Calculated properties

Task: estimate the LDA result for ordered Zr2Sn0.5Ge0.5 [Imma, #74] (remark: doubtful: it includes the strain energy of another functional's geometry).
Answer: Zr2Ge–Zr2Sn mixing energy (P4/nmm endmembers as reference) 27.04 meV atom⁻¹